## monoclinic RbSrAsS<sub>4</sub> in #11
r2SCAN+rVV10 results
magnitude of the Sr quadrupole coupling constant: 24.7 MHz
highest pure quadrupole resonance frequency of strontium: 3.90 MHz
arsenic electric field gradient (V<sub>zz</sub>): 1.44 ×10²¹ V/m²
arsenic electric field gradient (EFG) asymmetry parameter: 0.04
magnitude of the As quadrupole coupling constant: 10.8 MHz
highest pure quadrupole resonance frequency of arsenic: 5.42 MHz

## PrRuSi in Pnma
r2SCAN, with independent particles results
thin-film extinction coefficient (k) at λ = 365 nm: 2.49
optical constant n of the film at a wavelength of 365 nm: 2.92